First-principles data

r2SCAN with HSE06 band edges run on olivine-type Mg₂GeS₄, Sb substitutional on Ge, under the most favorable growth conditions for the defect finished: defect formation energy at mid-gap = 0.92 eV